Computed values

crystal; symmetry; method; result
Sc6Nb2C7; Fm-3m; r2SCANh; cell volume V (60 atoms) 771.6 Å³
trigonal PbCd2STe2; P3m1; DFT-PBEsol; cell volume V (6 atoms) 206.5 Å³
Rh4PtGa5; P4/mmm; DFT-PBEsol; "cell volume V 136.9 Å³; number of atoms in the cell 10"
orthorhombic InGaV2As4; Amm2; MACE-MPA-0 (machine-learned potential); "cell volume V 395.8 Å³; number of formula units Z 2"
trigonal LiOsF6; P312; MACE-MPA-0 (machine-learned potential); cell volume V (Z = 1) 108.9 Å³
Mn2CoNi9; P-3m1; MACE-MPA-0 (machine-learned potential); "cell volume V 135.3 Å³; number of formula units Z 1"
tetragonal Li2GaBO4; I-4; DFT-r2SCAN; cell volume V (16 atoms) 142.1 Å³
trigonal Ge4S5Se3; P3m1; PBE+D3(BJ); cell volume V (12 atoms) 244.8 Å³